DFT results

Compound	Symmetry	System	Functional	Volume [Å³/atom]
orthorhombic BaSr<sub>3</sub>Pt<sub>5</sub>	No. 36	-	DFT-r2SCAN	26
cubic ZrRuCoGa	No. 216	-	DFT-PBEsol	14
orthorhombic ordered Si<sub>0.25</sub>Ge<sub>0.75</sub>	No. 44	-	GFN1-xTB (tight binding)	24
rhombohedral Y<sub>2</sub>Sc<sub>3</sub>In<sub>2</sub>N<sub>7</sub>	No. 160	-	DFT-PBEsol	12
tetragonal Cs<sub>3</sub>AuI<sub>2</sub>	No. 139	-	DFT (LDA)	49
trigonal B<sub>3</sub>PAsSb	No. 156	-1.5% (0001) biaxial strain	DFT-PBEsol	14
HgZn3Be8Se12	Cm	-	r2SCANh	19
tetragonal Ca<sub>24</sub>Sn<sub>3</sub>XeO<sub>32</sub>	No. 123	-	r2SCANh	15
triclinic BaCo<sub>4</sub>InO<sub>7</sub>	No. 1	-	r2SCAN+U	13
SnGe5	Imm2	+3% biaxial strain in the (010) plane	DFT-PBEsol	26
monoclinic Cd<sub>3</sub>Zn<sub>3</sub>S<sub>2</sub>Se<sub>4</sub>	No. 6	-0.8% (001) biaxial strain	PET-MAD-S 1.6 (machine-learned potential)	24
cubic ZrGa<sub>12</sub>	No. 225	-	r2SCAN+rVV10+SOC	22
magnesium copper oxide (MgCuO2)	Cmme	uniaxially strained by +1.5% along [010]	DFT-HSE06	10
triclinic C<sub>10</sub>H<sub>12</sub>N<sub>2</sub>O<sub>8</sub>Se<sub>2</sub>	No. 2	-	rVV10	11
tetragonal Ga<sub>2</sub>SiSe	No. 122	-	DFT-r2SCAN	23
monoclinic RaIr<sub>4</sub>S<sub>8</sub>	No. 12	-	DFT-r2SCAN	19